According to r2SCAN+rVV10, Sn2Ta2O7 (C2/c) has a conventional cell volume of 601.5 Å³ and a number of formula units Z of 4.

At the GAM level, Pb3Si3N8 (P-6) shows a volume of the conventional unit cell of 201.7 Å³ and a number of formula units Z of 1.

According to rev-vdW-DF2, WMoTe4 (P-6m2) has a cell volume of 153.8 Å³ and a number of formula units Z of 1.

At the r2SCAN+U level, Sr2CoTeO6 (P21/c) shows a unit-cell volume (20 atoms) of 252.6 Å³ and a volume per atom of 12.63 Å³.

At the DFT (r2SCAN) level, Al2ReN4 (I-4) shows a unit-cell volume (14 atoms) of 180.3 Å³.

At the DFT (r2SCAN) level, Mg2RhGa3 (C2/c) shows a volume of the unit cell (24 atoms) of 401.0 Å³ and a volume per atom of 16.71 Å³.

At the DFT-PBEsol level, Sr2ZrTiO6 (Fm-3m) shows a conventional cell volume (40 atoms) of 513.7 Å³.

At the PET-OMat-S (machine-learned potential) level, double perovskite Ba2CdWO6 shows a cell volume (Z = 4) of 612.1 Å³ and a volume per atom of 15.30 Å³.

According to r2SCANh, GeTc2O6 (P42/mnm) has a unit cell volume of 187.0 Å³ and a number of atoms in the cell of 18.

At the r2SCAN+rVV10 level, TlBiO2Br (P4/mmm) shows a unit-cell volume (Z = 2) of 197.8 Å³.

According to DFT (LDA), NaPbIrH6 (P3m1) has a volume of the conventional unit cell of 96.01 Å³ and a number of formula units Z of 1.

According to rev-vdW-DF2, KNb3O8 (Cmcm) has a cell volume V (Z = 4) of 727.7 Å³.

At the PET-OMat-S (machine-learned potential) level, NaCl3 (R-3m) shows a conventional cell volume (hexagonal axes) of 368.1 Å³ and a number of formula units Z of 3.

At the HISS level, Ba5Ca (P4/mmm) shows a unit cell volume (6 atoms) of 384.4 Å³.

At the DFT (r2SCAN) level, Sc2TaNbO8 (P2) shows a unit cell volume (12 atoms) of 140.5 Å³.

According to BEEF-vdW, MgCdPt2In2 (P-4m2) has a unit-cell volume of 136.1 Å³, a number of formula units Z of 1 and a volume per atom of 22.68 Å³.

According to DFT-PBEsol, PtCu2 (P21/m) has a unit cell volume of 76.55 Å³ and a number of formula units Z of 2.

At the DFT-PBEsol level, In3PtAu2 (P4/mmm) shows a unit-cell volume (Z = 1) of 113.6 Å³.

According to EAM (force field), Al2Cu (P-3m1) (remark: doubtful: it relaxed to a cell whose proportions differ from the given one's by over 8%) has a volume of the unit cell of 45.46 Å³ and a number of formula units Z of 1.

According to PET-MAD-S 1.6 (machine-learned potential), MgHg4S2Se3 (Imm2) has a volume of the conventional unit cell of 551.7 Å³ and a number of atoms in the cell of 20.

At the r2SCAN+SOC level, Y2Pt3PdCd2 (P3m1) shows a unit cell volume of 159.9 Å³ and a number of formula units Z of 1.

At the MACE-MPA-0 (machine-learned potential) level, LaCuGaAl2 (Imm2) shows a volume of the unit cell of 196.4 Å³, a number of atoms in the cell of 10 and a volume per atom of 19.64 Å³.

According to hybrid DFT (HSE06), BaMg3La2 (P4/mmm) has a unit-cell volume of 208.6 Å³ and a number of formula units Z of 1.

According to PBE+D3(BJ), W2Mo2S7Se (Pm) has a conventional cell volume of 211.1 Å³, a number of atoms in the cell of 12 and a volume per atom of 17.59 Å³.

At the PET-MAD-S 1.6 (machine-learned potential) level, SrCaIrAuIn4 (P1) shows a unit cell volume (Z = 2) of 381.9 Å³ and a volume per atom of 23.87 Å³.

At the DFT-PBEsol level, CsNaOsO4 (I-4) shows a cell volume V (14 atoms) of 322.3 Å³.

According to DFT-PBE, Sn3Al (P-6m2) has a unit cell volume (4 atoms) of 101.6 Å³ and a volume per atom of 25.41 Å³.

At the PET-OMat-S (machine-learned potential) level, Sc2NAs (P3m1) shows a unit-cell volume (Z = 1) of 81.25 Å³.

At the DFT-PBEsol level, InAl5N6 (P31m) shows a unit-cell volume (Z = 1) of 134.1 Å³.

According to MS0, Mg3Sc3Zn2Al (P-62m) has a volume of the conventional unit cell of 181.4 Å³ and a number of formula units Z of 1.

According to DFT (r2SCAN), Ta8VMo3 (I4mm) has a cell volume V (Z = 2) of 407.2 Å³.

According to PET-OMat-S (machine-learned potential), VMoN2 (P-3m1) has a conventional cell volume of 37.57 Å³ and a number of formula units Z of 1.